{"formula": "GeS2", "sg": "P-3m1", "xc": "r²SCAN+rVV10", "incompressibility [GPa]": 41, "lab value": "GeS2 (amorphous): bulk modulus = 13.5 GPa"}
{"formula": "Cd4B6O13", "sg": "I-43m", "xc": "r²SCAN", "incompressibility [GPa]": 187}